First-principles data

| compound | symmetry | method | result |
|---|---|---|---|
| BiSb3Se6 | Pm | rVV10 | unit-cell volume 286.7 Å³; number of formula units Z 1 |
| NbTaMo₇ | Fmm2, no. 42 | PBEsol | cell volume (36 atoms) 567.6 Å³ |
| PtTe₅ | P2/m, no. 10 | r²SCAN | cell volume V 180.8 Å³; number of formula units Z 1; volume per atom 30.13 Å³ |
| AgRhF₄ | P2₁/c, no. 14 | r²SCAN | cell volume V 161.9 Å³; number of formula units Z 2 |
| ScTi₅ | P6̄2m, no. 189 | r²SCAN | cell volume V (Z = 1) 109.7 Å³ |
| HgBr₂ | P4₂/mnm, no. 136 | r2SCAN+rVV10 | cell volume (Z = 2) 193.1 Å³ |
| Zr₂Pt | I4/mmm, no. 139 | r²SCAN | cell volume 119.6 Å³; number of formula units Z 2 |
| Zn₂SeO₅ | C2/c, no. 15 | r²SCAN | unit cell volume 327.0 Å³; number of formula units Z 4; volume per atom 10.22 Å³ |